{"formula": "monoclinic Ag2 F6 Mn1", "sg": "C2/m", "xc": "PBEsol", "volume of the conventional unit cell [Å³]": 242.6, "number of formula units Z": 2}
{"formula": "MgHg2S2Se", "sg": "I4mm", "xc": "PBEsol", "volume of the conventional unit cell [Å³]": 248.6, "number of atoms in the cell": 12}
{"formula": "rhombohedral C3A", "sg": "R-3m", "xc": "r2SCAN+rVV10", "volume of the conventional unit cell (hexagonal axes) [Å³]": 1350, "number of atoms in the cell": 99}
{"formula": "Sn2GeC", "sg": "Pmm2", "xc": "PBE", "volume of the conventional unit cell (Z = 1) [Å³]": 88.15, "volume per atom [Å³]": 22.04}